Calculations on Ni2VTeSe2 (P21/m) with r2SCAN+rVV10 yield an atomic volume of 19.5 A^3/atom. Calculations on tetragonal InSnMoO6 (P42nm) with r2SCAN+U yield an elastic stiffness constant C11 of 266 GPa, an elastic stiffness constant C12 of 181 GPa, an elastic stiffness constant C13 of 159 GPa, an elastic stiffness constant C33 of 402 GPa, an elastic stiffness constant C44 of 95.2 GPa and an elastic stiffness constant C66 of 188 GPa. With r2SCAN meta-GGA, we obtain for tetragonal CaYH4 (P4/mmm) a formation energy per atom of -0.70 eV per atom. With r2SCAN meta-GGA, we obtain for orthorhombic Sc3Se (Cmcm) an atomic volume of 21.4 A^3/atom. Calculations on trigonal MgSe (magnesium selenide) (P3m1) with DFT (PBEsol) yield a lowest optical-branch frequency at the BZ center (negative for an imaginary mode) of 30.17 cm-1, a mean electronic dielectric constant ε_∞ of 4.757, a zero-frequency electronic refractive index (directional average) of 2.181 and a birefringence Δn (n_e − n_o) of 0.019. In the lab, MgSe (halite type, Fm-3m) shows a refractive index of 2.48 (at 589 nm). In the lab, MgSe (rock salt, Fm-3m) shows an electronic permittivity of 5.9. With PET-OMat-S (machine-learned potential), we obtain for tetragonal MnAgGa2Te4 (I-42m) a formation energy per atom of -0.22 eV per atom. With PBEsol+DMFT, we obtain for Rh6CuNiAl4 (I4/mmm) (-1.2% biaxial strain in the (001) plane) a largest long-lived d-shell local moment in the paramagnetic state of 0.747 Bohr magnetons and a largest instantaneous d-electron local moment of 1.148 Bohr magnetons. Calculations on rhombohedral LaInPO (R-3m) with r2SCAN meta-GGA yield an elastic stiffness constant C11 of 150 GPa, an elastic stiffness constant C12 of 53.5 GPa, an elastic stiffness constant C13 of 47.3 GPa, an elastic stiffness constant C33 of 141 GPa, an elastic stiffness constant C44 of 42.3 GPa and an elastic stiffness constant C14 of -8.7 GPa. With HSE06 hybrid DFT, we obtain for MgV2S6 (C2/m) a computed E_g^dir of 1.616 eV. With PET-OMat-S (machine-learned potential), we obtain for orthorhombic La2AsSe (Fmmm) a shear sound speed (polycrystalline) of 2.366 km s⁻¹ and a θ_D from elastic constants of 255.1 K. With r2SCAN meta-GGA, we obtain for orthorhombic Ru6Ga5Al (Cmmm) a visible light transmittance of a 10 nm film of 53 %, a width of the photon-energy range with hyperbolic dispersion of 0.00 eV and an average interband ε₂ between 800 and 2500 nm of 7.9. Calculations on orthorhombic Ba2Pt9Al16 (Immm) with r2SCAN meta-GGA yield a plasma energy ħω_p of 4.14 eV, an RMS Fermi velocity of 5.58 ×10⁵ m/s, a resistivity–mean free path product (ρλ) of 17.9 ×10⁻¹⁶ Ω m², an ω_p,min of 2.15 eV, a ħω_p (max) of 5.99 eV and a best-axis ρλ of 9.30 ×10⁻¹⁶ Ω m². Calculations on Hf2Pt2SSe7 (P3m1) with HSE06 hybrid DFT (remark: doubtful) yield a computed band-gap energy of 0.21 eV. Calculations on monoclinic Sr2MoO5 (C2/m) with r2SCAN meta-GGA yield a wavenumber of the most intense infrared band of 784 cm-1, an I_IR of the strongest band of 892 km/mol, a sum of infrared (IR) band intensities of 4518 km/mol and a max. polar LO freq. of 933 cm-1. Calculations on orthorhombic silicon disulfide with QSGW yield a computed band-gap energy of 5.59 eV. Calculations on Heusler HfCo2Sn (Fm-3m) with DFT (PBEsol) yield a density of states N(E) averaged over approximately E_F ± 0.4 eV of 0.545 states/eV per atom, a spin polarization ratio near the Fermi energy of -15.55 %, a highest spin moment of any atom of 1.018 Bohr magnetons, a magnetocrystalline anisotropy energy (positive for an easy axis) of 0.000 meV atom⁻¹, a magnetocrystalline anisotropy energy per unit volume (positive values favor an easy axis) of 0.000 MJ/m³ and an orbital contribution to the magnetic moment of the most magnetic element of 0.062 Bohr magnetons. Calculations on trigonal MgIr2Zn3Si2 (P3m1) with r2SCAN meta-GGA yield a Mg-site V_zz of -0.66 ×10²¹ V/m², an electric field gradient asymmetry η at the magnesium nucleus of 0.00, an unsigned quadrupole coupling constant (QCC) of Mg of 3.17 MHz and a highest nuclear quadrupole resonance frequency of magnesium of 0.950 MHz. Calculations on K2FeGeTe4 (I-42m) (-0.5% uniaxial strain along [001]) with r2SCAN meta-GGA yield a magnetization M of 0.50 Bohr magnetons per atom. Calculations on triclinic CoClF2 (P-1) with HSE06 hybrid DFT yield a computed band-gap energy of 3.30 eV. With r2SCAN meta-GGA, we obtain for scheelite-type KOsO4 a formation energy per atom of -1.40 eV per atom. Calculations on rhombohedral MnCrTi(PO4)3 (R3c) with r2SCAN+U yield an atomic volume of 12.2 A^3/atom. Calculations on orthorhombic KAlO2 (potassium aluminate) (Pbca) (biaxially strained by +0.8% in the (001) plane) with r2SCAN meta-GGA yield a static k value of 7.8. Calculations on triclinic AgRh2F12 (P-1) with PBEsol+U yield a static k value of 6.0. With r2SCAN meta-GGA, we obtain for trigonal LaMgZn2Ga2 (P-3m1) a bulk modulus K of 70 GPa. Calculations on triclinic Ni6In2Sn4BiSb (P1) with r2SCAN meta-GGA yield an atomic volume of 18.1 A^3/atom. Calculations on YRhIn2 (Cmcm) with CHGNet 0.3.0 (machine-learned potential) yield a lowest optical-branch frequency at the BZ center (negative for an imaginary mode) of 40.44 cm-1. With r2SCAN meta-GGA, we obtain for F on S's site next to Re on Mo's site in 2H-MoS2 (P63/mmc) (remark: the donor level of Re_Mo is probably too deep) a binding energy (positive = bound) for F_S⁰ + Re_Mo⁺ ⇌ (F_S–Re_Mo)⁺ of 0.09 eV, a binding energy (positive = bound) for F_S⁰ + Re_Mo⁰ ⇌ (F_S–Re_Mo)⁰ of 0.74 eV and a binding energy (positive = bound) for F_S⁻ + Re_Mo⁰ ⇌ (F_S–Re_Mo)⁻ of 0.66 eV. With DFT (PBEsol), we obtain for orthorhombic Cs4Mg2Cd2Sb3As (Fmm2) a computed band-gap energy of 0.27 eV. Calculations on monoclinic Fe(SO4)F (iron fluorosulfate) (C2/c) with r2SCAN+U yield a F-site V_zz of 11.4 ×10²¹ V/m² and an electric field gradient asymmetry η at the fluorine nucleus of 0.22. Calculations on Fe(NO3)F (Pna21) with r2SCAN+U+rVV10 yield a computed band-gap energy of 2.56 eV. With r2SCAN + SOC, we obtain for electrons in Ge2SiS4 (P21/c) a Seebeck coefficient S at T = 900 K and doping concentration 1e+18 cm⁻³ of -746 uV/K, a Seebeck coefficient S at T = 900 K and doping concentration 1e+19 cm⁻³ of -547 uV/K, a Seebeck coefficient S at T = 900 K and doping concentration 1e+20 cm⁻³ of -350 uV/K and a Seebeck coefficient S at T = 900 K and doping concentration 1e+21 cm⁻³ of -155 uV/K. With r2SCAN+rVV10 with HSE06 band edges, we obtain for orthorhombic PdSi(011) on top of tetragonal Ag2ZnSnS4(103) (remark: this method failed a lab check: a barrier's change between two metals on one substrate) a φ_Bn of 0.21 eV and a φ_Bp of 1.12 eV.